Q: What does DFT-r2SCAN give for ScMn$_{5}$ [Amm2]?
A: The magnetic moment is 0.00 μB/formula unit.